Calculated properties

Task: estimate the HSE06 + SOC result for conduction electrons in barium tritelluride [P-42_1m].
Answer: (PF/τ)_max (300 K, abs(S) ≥ 100 μV/K) 4.9 ×10¹⁰ W/(m K² s)

Task: estimate the r2SCAN result for BaPd2SnSb [P4/nmm].
Answer: bare conduction-electron plasma energy E_p 4.62 eV, minimum Drude plasma frequency over polarization directions 3.50 eV, first (lowest) plasmon energy 11.83 eV, negative of the ratio of the real to the imaginary part of the permittivity at 633 nm 0.81, percentage of solar radiation absorbed by an opaque slab 40 % and light transmittance τ_v of a 10 nm layer 56 %

Task: estimate the HSE06 result for Br at the O position (BrO) in melt-quenched amorphous Al–O (40 at.% Al and 60 at.% O) (site-averaged) (remark: this method failed its lab check; a learned potential made the glass; the carrier often lies away from the defect).
Answer: (+/0) donor level above the valence band 5.10 eV, (+/0) donor level below the conduction band 0.36 eV, (0/−) acceptor level above the valence band 4.55 eV, (0/−) acceptor level below the conduction band 0.91 eV, (+/−) transition level above the valence band 4.83 eV and (+/−) transition level below the conduction band 0.64 eV

Q: What does SevenNet-l3i5 (machine-learned potential) give for IrTaO4 [P2/c] (remark: without LO-TO splitting)?
A: The highest optical phonon frequency at Γ is 758 cm⁻¹.